## Ga2SiTe (Pna21), gap: HSE06, wavelength: 2000, thickness: 500
r²SCAN with independent particles and HSE06's gap results
polarization anisotropy of the absorption onset: 0.22 eV
linear absorption coefficient at a wavelength of 2000 nm: 0.00 per μm
maximum theoretical power conversion efficiency (PCE) of a solar absorber layer 500 nm thick: 17.7 %
high-frequency dielectric constant ε∞ in the independent-particle approximation: 11.20